compound	space group	method	elastic modulus C44 [GPa]	Poisson's ratio (Hill)	longitudinal wave velocity of the polycrystalline aggregate [km/s]	polycrystalline transverse sound velocity [km/s]	Θ_D (elastic) [K]
Mo2WB2	P4/mbm	PET-MAD-S 1.6 (machine-learned potential)	163.2	0.238	6.336	3.716	543.9
ZrRh2Au	P4/mmm	PET-OMat-S (machine-learned potential)	108.9	0.290	4.935	2.683	351.5